Calculated properties

According to r2SCAN meta-GGA, CaIrIn2 (space group Cmcm) has a conventional cell volume of 359.5 Å³, a number of formula units Z of 4 and a volume per atom of 22.47 Å³.
According to DFT (PBEsol), Sr2HfSnO6 (space group C2/m) has a conventional cell volume (Z = 2) of 267.1 Å³.
According to DFT (PBEsol), MgO (magnesium monoxide) has a conventional cell volume (Z = 4) of 74.96 Å³.
According to DFT (PBEsol), Ag2CdSiS3Te (space group Cm) has a conventional cell volume of 374.0 Å³ and a number of formula units Z of 2.
At the r2SCAN meta-GGA level, Nb5Si3B (space group P6_3/mcm) shows a conventional cell volume of 265.9 Å³, a number of formula units Z of 2 and a volume per atom of 14.77 Å³.
At the PET-OMAD-S (machine-learned potential) level, VZrCN (space group R3m) shows a conventional cell volume (hexagonal axes) of 124.2 Å³, a number of atoms in the cell of 12 and a volume per atom of 10.35 Å³.
At the HSE06 hybrid DFT level, Mg2CuAu4 (space group I4/mmm) shows a conventional cell volume of 251.0 Å³, a number of atoms in the cell of 14 and a volume per atom of 17.93 Å³.
At the r2SCAN meta-GGA level, NiCu3 (space group C2/m) shows a conventional cell volume (8 atoms) of 88.96 Å³ and a volume per atom of 11.12 Å³.
According to r2SCAN+rVV10, Ca3SnTe4 (space group Cmmm) has a conventional cell volume of 517.4 Å³ and a number of formula units Z of 2.
According to CHGNet 0.3.0+D3(BJ) (machine-learned potential), Cd4TeS3 (space group P-43m) has a conventional cell volume (8 atoms) of 219.9 Å³.
According to WC, In2TiF6 (space group P-3m1) has a conventional cell volume of 140.1 Å³ and a number of atoms in the cell of 9.
At the r2SCAN meta-GGA level, VCr8 (space group I4/mmm) shows a conventional cell volume (18 atoms) of 206.9 Å³.